Simulation summary

r2SCAN+U run on β-MnO2 finished: stiffness matrix element C11 = 308 GPa, stiffness matrix element C12 = 254 GPa, stiffness matrix element C13 = 158 GPa, stiffness matrix element C33 = 509 GPa, stiffness matrix element C44 = 162 GPa, stiffness matrix element C66 = 257 GPa
r2SCAN run on TaNbFe2B2 [Amm2] finished: stiffness matrix element C11 = 466 GPa, stiffness matrix element C12 = 166 GPa, stiffness matrix element C13 = 120 GPa, stiffness matrix element C22 = 400 GPa, stiffness matrix element C23 = 130 GPa, stiffness matrix element C33 = 408 GPa